Calculated properties

r2SCAN+U gives Ag2CuFeO4 (P2/m) (at 600 K) a 50% thermal conductivity accumulation frequency of 69 cm^-1 and a 90% thermal conductivity accumulation frequency of 222 cm^-1.